{"formula": "La2Co3Ge", "sg": "R-3m, rhombohedral", "xc": "DFT-r2SCAN", "energy above hull [meV/atom]": 262, "cohesive energy [eV/atom]": 4.45, "states at Fermi level [per eV per atom]": 0.60, "unenhanced Sommerfeld coefficient [mJ/(mol K²)]": 8.52, "density [g/cm³]": 7.88}
{"formula": "Sm3RuO7", "sg": "Amm2, orthorhombic", "xc": "DFT-r2SCAN", "isochoric heat capacity (50 K) [J/(mol K)]": 42, "isochoric heat capacity (100 K) [J/(mol K)]": 98, "isochoric heat capacity (200 K) [J/(mol K)]": 178, "isochoric heat capacity (298 K) [J/(mol K)]": 219, "isochoric heat capacity (600 K) [J/(mol K)]": 257, "isochoric heat capacity (1000 K) [J/(mol K)]": 268}